Computed values

Compound & Functional & Remark & Result \\
\hline
trigonal SnSe$_2$(0001)/cubic RbCl(100) interface & r2SCAN+rVV10 with HSE06 band edges & - & valence band lineup (SnSe$_2$ measured from RbCl) 0.70 eV; conduction band lineup (SnSe$_2$ measured from RbCl) -4.32 eV \\
monoclinic HfSe$_3$(001)/rhombohedral Al$_2$O$_3$(01-12) interface & r2SCAN+rVV10 with HSE06 band edges & - & valence band lineup (HfSe$_3$ measured from Al$_2$O$_3$) 2.30 eV; conduction band lineup (HfSe$_3$ measured from Al$_2$O$_3$) -5.07 eV \\
cubic BaTe(100)/rhombohedral ScBO$_3$(10-14) interface & r2SCAN+rVV10 with HSE06 band edges & - & valence band lineup (BaTe measured from ScBO$_3$) 3.48 eV; conduction band lineup (BaTe measured from ScBO$_3$) -0.792 eV \\
α-AlAsO$_4$(0001)/trigonal La$_2$O$_3$(0001) interface & r2SCAN+rVV10 with HSE06 band edges & - & valence band lineup (AlAsO$_4$ measured from La$_2$O$_3$) -1.85 eV; conduction band lineup (AlAsO$_4$ measured from La$_2$O$_3$) -0.893 eV \\
orthorhombic Rb$_2$P$_3$(001)/cubic InSb(100) interface & r2SCAN+rVV10 with HSE06 band edges & - & valence band lineup (Rb$_2$P$_3$ measured from InSb) -0.40 eV; conduction band lineup (Rb$_2$P$_3$ measured from InSb) 0.87 eV \\
tetragonal AlGaAs$_2$(001) [zincblende (100)]/cubic ZnSe(100) interface, lattice match 2 & HSE06 & not checked against measurements & valence band lineup (AlGaAs$_2$ measured from ZnSe) 0.44 eV; conduction band lineup (AlGaAs$_2$ measured from ZnSe) -0.14 eV \\
tetragonal Ba$_2$SnO$_4$(001)/tetragonal InGaSb$_2$(001) [zincblende (100)] interface & r2SCAN+rVV10 with HSE06 band edges & - & valence band lineup (Ba$_2$SnO$_4$ measured from InGaSb$_2$) -2.82 eV; conduction band lineup (Ba$_2$SnO$_4$ measured from InGaSb$_2$) 1.48 eV \\
zinc-blende ZnTe(110)/cubic SrSe(100) interface & r2SCAN+rVV10 with HSE06 band edges & - & valence band lineup (ZnTe measured from SrSe) 0.508 eV; conduction band lineup (ZnTe measured from SrSe) -0.398 eV \\
cubic Ge(110)/tetragonal ZnSnAs$_2$(110) interface & HSE06 & not checked against measurements & valence band lineup (Ge measured from ZnSnAs$_2$) 0.43 eV; conduction band lineup (Ge measured from ZnSnAs$_2$) 0.48 eV \\
mullite-type Bi$_2$Al$_4$O$_9$(010)/tetragonal BaTiO$_3$(110) interface, lattice match 3 & r2SCAN+rVV10 with HSE06 band edges & - & valence band lineup (Bi$_2$Al$_4$O$_9$ measured from BaTiO$_3$) -0.304 eV; conduction band lineup (Bi$_2$Al$_4$O$_9$ measured from BaTiO$_3$) 0.272 eV \\
I-42d CuInSe2(110) on P-4m2 AlInAs2(112) [zincblende (110)], fit 2 & HSE06 & not checked against measurements & valence band lineup (CuInSe$_2$ measured from AlInAs$_2$) -0.06 eV; conduction band lineup (CuInSe$_2$ measured from AlInAs$_2$) -0.73 eV \\
orthorhombic Ca$_2$SnO$_4$(010)/rhombohedral MoS$_2$(0001) interface & r2SCAN+rVV10 with HSE06 band edges & - & valence band lineup (Ca$_2$SnO$_4$ measured from MoS$_2$) -0.85 eV; conduction band lineup (Ca$_2$SnO$_4$ measured from MoS$_2$) 2.22 eV \\
P-3m1 La2O2S(0001) on P-3m1 Ac2O3(0001) & r2SCAN+rVV10 with HSE06 band edges & - & valence band lineup (La$_2$O$_2$S measured from Ac$_2$O$_3$) 0.541 eV; conduction band lineup (La$_2$O$_2$S measured from Ac$_2$O$_3$) -0.257 eV \\
cubic PbS(100)/rock-salt MgO(100) interface & r2SCAN+rVV10 with HSE06 band edges & - & valence band lineup (PbS measured from MgO) 1.74 eV; conduction band lineup (PbS measured from MgO) -4.51 eV \\
cubic LiBr(100)/cubic GaP(100) interface & r2SCAN+rVV10 with HSE06 band edges & - & valence band lineup (LiBr measured from GaP) -2.45 eV; conduction band lineup (LiBr measured from GaP) 1.47 eV \\
cubic NaBr(100)/hexagonal CaAgP(10-10) interface & r2SCAN+rVV10 with HSE06 band edges & - & valence band lineup (NaBr measured from CaAgP) -4.33 eV; conduction band lineup (NaBr measured from CaAgP) 0.862 eV \\
chalcopyrite AgInTe$_2$(110)/tetragonal InGaSb$_2$(100) [zincblende (110)] interface & r2SCAN+rVV10 with HSE06 band edges & not checked against measurements & valence band lineup (AgInTe$_2$ measured from InGaSb$_2$) -0.55 eV; conduction band lineup (AgInTe$_2$ measured from InGaSb$_2$) 0.14 eV \\
orthorhombic Sb$_2$S$_3$(100)/hexagonal BN(0001) interface & r2SCAN+rVV10 with HSE06 band edges & - & valence band lineup (Sb$_2$S$_3$ measured from BN) 1.00 eV; conduction band lineup (Sb$_2$S$_3$ measured from BN) -2.73 eV \\
Pnma YScO3(001) on Pm-3m KTaO3(110) & r2SCAN+rVV10 with HSE06 band edges & - & valence band lineup (YScO$_3$ measured from KTaO$_3$) 0.47 eV; conduction band lineup (YScO$_3$ measured from KTaO$_3$) 3.34 eV \\
orthorhombic KO(010)/tetragonal SnO$_2$(110) interface, lattice match 2 & r2SCAN+rVV10 with HSE06 band edges & - & valence band lineup (KO measured from SnO$_2$) 2.55 eV; conduction band lineup (KO measured from SnO$_2$) 3.93 eV \\